trigonal Ti2S3Te in P3m1, trigonal by PBE+D3(BJ) → cell volume 119.9 Å³, number of formula units Z 1, volume per atom 19.98 Å³
Na3Ga3Te2O12 in Ia-3d by r²SCANh → cell volume 1878 Å³, number of atoms in the cell 160
orthorhombic La4PTe3 in Cmmm, orthorhombic by r2SCAN → cell volume 523.2 Å³, number of formula units Z 2
orthorhombic LaIrPtGa5 in Imm2, orthorhombic by r2SCAN → cell volume (Z = 2) 296.8 Å³
monoclinic ScNbS4 in P2, monoclinic by r2SCAN → cell volume 134.5 Å³, number of formula units Z 1, volume per atom 22.41 Å³
tetragonal Ni2CrS4 in I-42m, tetragonal by r²SCAN+rVV10 → cell volume 254.4 Å³, number of atoms in the cell 14
triclinic Sr4ZrN4 in P-1, triclinic by HSE06 → cell volume 354.1 Å³, number of atoms in the cell 18
tetragonal FrK2VO4 in I-42m, tetragonal by r²SCAN+U → cell volume 327.5 Å³, number of atoms in the cell 16
orthorhombic Li3MnN2 in Ibam, orthorhombic by r2SCAN → cell volume (24 atoms) 221.0 Å³
cubic TiRuAl2 in Fm-3m, cubic by N12 → cell volume (16 atoms) 227.4 Å³, volume per atom 14.21 Å³
tetragonal Sc2HfIn in P4/mmm, tetragonal by PET-OMat-S (machine-learned potential) → cell volume 91.81 Å³, number of atoms in the cell 4
Bi2Sb2S3Se3 in R3m by PBE+D3(BJ) → cell volume (hexagonal axes, 30 atoms) 776.2 Å³